Crystal, Symmetry, System, Method, Remark, Result
TiSnO4, I41md, "N_O defect, 8b site (0, 0.2, 0.24)", r2SCAN with HSE06 band edges, -, (-/0) CTL above the VBM 1.61 eV; (-/0) CTL below the CBM 1.82 eV
Te4O9, R-3, "Cl_O defect, Wyckoff site 18f, x = 0.03, y = 0.18, z = 0.9", r2SCAN+rVV10 with HSE06 band edges, -, (-/+) CTL above the VBM 2.56 eV; (-/+) CTL below the CBM 1.01 eV
hexagonal perovskite Ba5Ta4O15, -, Ta_i defect, r2SCAN with HSE06 band edges, further charges may be stable, (3+/5+) CTL above the VBM 3.31 eV; (3+/5+) CTL below the CBM 1.21 eV; (2+/3+) CTL above the VBM 4.32 eV
LaAgOTe, P4/nmm, Te_O defect, r2SCAN with HSE06 band edges, further charges may be stable, (0/+) CTL above the VBM 0.19 eV; (0/+) CTL below the CBM 2.21 eV; (2-/0) CTL above the VBM 2.00 eV; (2-/0) CTL below the CBM 0.40 eV
cubic Y2O3, Ia-3, "Al_Y defect, Wyckoff site 8a, x = 0, y = 0, z = 0", DD-RSH-CAM, -, (2+/3+) CTL above the VBM 1.61 eV; (2+/3+) CTL below the CBM 5.45 eV; (0/2+) CTL above the VBM 2.16 eV; (0/2+) CTL below the CBM 4.90 eV
Li2Ba2SbAs, P-6m2, Vac_Ba defect, HSE06, -, (2-/-) CTL above the VBM 0.36 eV; (2-/-) CTL below the CBM 0.98 eV
ordered Hf0.875Zr0.125O2, P-1, "Vac_Hf defect, 2i site at (0.33, 0.09, 0.97)", HSE06, -, (-/0) CTL above the VBM 1.96 eV; (-/0) CTL below the CBM 3.63 eV; (4-/-) CTL above the VBM 1.98 eV; (4-/-) CTL below the CBM 3.60 eV
Zr3O3N2, Cm, "O vacancy, site 2a at 0.9 0 0.55", r2SCAN with HSE06 band edges, further charges may be stable, (+/2+) CTL above the VBM 2.19 eV; (+/2+) CTL below the CBM 1.69 eV; (0/+) CTL above the VBM 2.90 eV; (0/+) CTL below the CBM 0.98 eV
orthorhombic Y2W3O12, Pbcn, interstitial Y, HSE06, -, (2+/3+) CTL above the VBM 3.37 eV; (2+/3+) CTL below the CBM 2.79 eV
c-BAs, -, Cu_i defect, r2SCAN with HSE06 band edges, -, (0/+) CTL above the VBM 1.79 eV; (0/+) CTL below the CBM 0.04 eV
Re6Se7I4, R3c, "Te_I defect, Wyckoff site 6a, x = 0, y = 0, z = 0.14", HSE06, -, (0/+) CTL above the VBM 0.03 eV; (0/+) CTL below the CBM 2.46 eV; (-/0) CTL above the VBM 0.69 eV; (-/0) CTL below the CBM 1.81 eV
CaNb2O4, Pbcm, "N on O's site, site 8e at 0.01 0.14 0.5", r2SCAN with HSE06 band edges, -, (-/0) CTL above the VBM 0.07 eV; (-/0) CTL below the CBM 2.02 eV
ordered WSe0.5S1.5, Pm, "Vac_S defect, 1b site (0.33, 0.5, 0.24)", r2SCAN+rVV10 with HSE06 band edges, -, (-/0) CTL above the VBM 1.02 eV; (-/0) CTL below the CBM 0.52 eV
2H-WS2, -, nearest-neighbor Cl_S–Mo_W pair, HSE06, at or just beyond a band edge in HSE06, (-/0) CTL above the VBM 1.56 eV; (-/0) CTL below the CBM -0.05 eV
ZnO, P63mc, Li_i defect, r2SCAN with HSE06 band edges, -, (0/+) CTL above the VBM 2.41 eV; (0/+) CTL below the CBM 0.03 eV
Hf3O3N2, Cm, Hf_i defect, HSE06, -, (3+/4+) CTL above the VBM 2.60 eV; (3+/4+) CTL below the CBM 1.82 eV; (2+/3+) CTL above the VBM 2.84 eV; (2+/3+) CTL below the CBM 1.58 eV
CuMg2AlSe4, I-42m, Vac_Se defect, DD-RSH-CAM, -, (0/2+) CTL above the VBM 1.73 eV; (0/2+) CTL below the CBM 1.96 eV; (-/0) CTL above the VBM 3.38 eV; (-/0) CTL below the CBM 0.31 eV
Si2N2O, Cmc21, nearest-neighbor C_N–H_i pair, HSE06, C_N–H_i(-2) is lower with its parts further apart, (2-/0) CTL above the VBM 5.53 eV; (2-/0) CTL below the CBM 1.08 eV
TlLuTe2, R-3m, Lu on Tl's site, HSE06, further charges may be stable, (+/2+) CTL above the VBM 0.90 eV; (+/2+) CTL below the CBM 0.06 eV; (0/+) CTL above the VBM 0.95 eV; (0/+) CTL below the CBM 0.01 eV
Sr6CaZr(BO3)6, R-3, "Vac_O defect, Wyckoff site 18f, x = 0.01, y = 0.26, z = 0.19", DD-RSH-CAM, -, (0/2+) CTL above the VBM 5.52 eV; (0/2+) CTL below the CBM 2.76 eV; (-/0) CTL above the VBM 6.98 eV; (-/0) CTL below the CBM 1.30 eV
BiSnBS4, P21, Pb on Bi's site, r2SCAN+rVV10 with HSE06 band edges, -, (-/+) CTL above the VBM 0.20 eV; (-/+) CTL below the CBM 1.85 eV
La3GaO6, Cmc21, La_Ga defect, r2SCAN with HSE06 band edges, -, (0/+) CTL above the VBM 1.11 eV; (0/+) CTL below the CBM 4.37 eV; (2-/0) CTL above the VBM 4.51 eV; (2-/0) CTL below the CBM 0.97 eV; (4-/2-) CTL above the VBM 4.61 eV
ordered Sr0.5Ca0.5Se, P4/nmm, La_Ca defect, r2SCAN+rVV10 with HSE06 band edges, further charges may be stable, (0/+) CTL above the VBM 2.95 eV; (0/+) CTL below the CBM 0.04 eV
AgI3O8, Pnc2, "F_O defect, 4c site (0.08, 0.25, 0.41)", DD-RSH-CAM, -, (-/+) CTL above the VBM 3.14 eV; (-/+) CTL below the CBM 2.12 eV